compound	symmetry	case	functional	remark	result
InGaBP3	Imm2	on the lattice of InGaBAs3	PBEsol	-	calculated smallest direct gap 0.383 eV
Ba0.25Sr0.75Cu2O2	I41/amd	statistically disordered mixed crystal	HSE06	-	calculated band gap with spin-orbit coupling 3.01 eV
Cd2TeS	P-4m2	-	r2SCAN+rVV10 and r2SCAN	-	strongest infrared line 239 cm-1; strongest infrared line's intensity 460 km/mol; total infrared intensity 935 km/mol; highest polar longitudinal frequency 272 cm-1
orthorhombic Sr3In6Sn5	Pmmn	-	r²SCAN	-	mean Bader charge (Sr) 1.40 e; mean Bader charge (In) -0.18 e; mean Bader charge (Sn) -0.63 e
CoZn3	I4/mmm	-	r²SCAN	With all its spins parallel, the crystal lies 2.2 meV per spin above this order in r2SCAN, which is far less than in the model. So its spins don't follow the model, and none of these values can be relied on	mean field temperature 682 K; magnon bandwidth 409 meV
orthorhombic barium fluoride	-	barium-site strontium	r2SCAN with HSE06 band edges	further charges may be stable	unpaired electrons (charge +1) 1; unpaired electrons (charge 0) 0.00
P4/nmm ThOS(001) on Fm-3m CaS(100)	-	-	r2SCAN+rVV10 with HSE06 band edges	-	valence offset (film less substrate) 0.0232 eV; conduction offset (film less substrate) -1.52 eV
hexagonal Zr4InC2Se	P-6m2	-	r²SCAN	-	reflectance (450 nm) 38 %; reflectance (550 nm) 50 %; reflectance (633 nm) 50 %; reflectance (650 nm) 50 %
monoclinic Pd(NH3)4Cl2·4NH3	P21/c	-	r2SCAN+rVV10 shifted to the HSE06 gap	-	refractive index at 589 nm (at 4° from a) 1.58; refractive index at 589 nm (along b) 1.59; refractive index at 589 nm (nearly perpendicular to the ab plane) 1.60
tetragonal In2Ga2BAs5	I-4m2	[110] axis strained uniaxially by +4.5%	r²SCAN	-	lowest optical phonon at the zone centre (negative if imaginary) 45.61 cm⁻¹
SrAgSi3	I4mm	on the lattice of SrAgGe3	HSE06	-	density of states within about 0.2 eV of the Fermi level 0.220 states/eV per atom
Al(100)/CuGaTe2(103), coincidence cell 3	-	-	r2SCAN+rVV10	this method failed a lab check: work of separation	work of separation 1.07 J/m²
cubic K2B6H6 (potassium hexahydro-closo-hexaborate)	Fm-3m	-	r²SCAN	-	rms displacement along one axis at 0 K (K) 0.068 Å; rms displacement along one axis at 0 K (B) 0.074 Å; rms displacement along one axis at 0 K (H) 0.155 Å
luzonite Ga3AlAs4	P-43m	electrons	r2SCAN + spin-orbit coupling	-	highest power factor over relaxation time (300 K) 10 ×10¹⁰ W/(m K² s); highest power factor over relaxation time (600 K) 41 ×10¹⁰ W/(m K² s); highest power factor over relaxation time (900 K) 91 ×10¹⁰ W/(m K² s)
AgIn8Ga2	Immm	-	r²SCAN	-	volume 24.3 Å³ per atom
triclinic Al15Sn8TcO32	P1	-	r²SCAN	-	density 4.10 g/cm³; cohesive energy 5.72 eV/atom
tetragonal La15MgIn4	P4/mmm	-	r²SCAN	metallic, and in good metals electrons carry most of the heat	bulk over shear modulus 1.70; longitudinal sound speed 3.12 km/s; transverse sound speed 1.79 km/s; mean sound speed 1.99 km/s; Debye temperature 185 K; minimum lattice thermal conductivity 0.36 W/(m K)
Ca2IrGa3	P63/mmc	-	r²SCAN	-	permittivity at 633 nm (ε1) 6.4; permittivity at 633 nm (ε2) 20
TaNb3Fe8	R3m	Co substituting for Fe (site 2 of 4), 1 in 32	MACE-MPA-0 (machine-learned potential)	-	substitution energy -0.07 eV
tetragonal RbNbO3 (rubidium niobate)	P4mm	rubidium-site terbium	r2SCAN with HSE06 band edges	further charges may be stable; 4f levels left out	transition level above valence band (+2/+1) 3.01 eV; transition level below conduction band (+2/+1) 0.06 eV; transition level below conduction band (+1/0) 0.01 eV
orthorhombic PdZn2	Cmcm	-	r²SCAN	-	unscreened plasma energy of free electrons 7.05 eV; least unscreened plasma energy over polarisations 6.00 eV; lowest plasmon 13.81 eV; plasmonic quality −ε1/ε2 at 633 nm 1.3; sunlight absorbed by an opaque piece 28 %; daylight through a 10 nm film 42 %
NiAl(110)/Mg2Sn(111)	-	-	r2SCAN+rVV10	this method failed a lab check: work of separation	work of separation 1.33 J/m²
GaSb0.889P0.111	F-43m	statistically disordered mixed crystal	HSE06	-	calculated band gap 0.91 eV
orthorhombic NaH2I	Pmmn	-	r2SCAN+rVV10 shifted to the HSE06 gap	-	onset of direct absorption at 1 per μm 5.14 eV; calculated onset above band gap 0.05 eV; onset of direct absorption at 10 per μm 5.59 eV; direct absorption at 589 nm 0.00 per μm; efficiency of an ideal solar cell 0.5 μm thick by direct absorption 0.0 %